Simulation summary

## triclinic ZnGa2SeSTe2 in P1
r²SCAN results
volume of the conventional unit cell: 186.6 Å³
number of formula units Z: 1